DFT results

| Compound | Symmetry | System | Functional | Thermopower S with 1e+18 carriers/cm³ at 900 K [μV K⁻¹] | Thermopower S with 1e+19 carriers/cm³ at 900 K [μV K⁻¹] | Thermopower S with 1e+20 carriers/cm³ at 900 K [μV K⁻¹] | Thermopower S with 1e+21 carriers/cm³ at 900 K [μV K⁻¹] |
|---|---|---|---|---|---|---|---|
| CaSnV2O8 | C2/m | electrons | r2SCAN with spin–orbit coupling | -799 | -600 | -402 | -200 |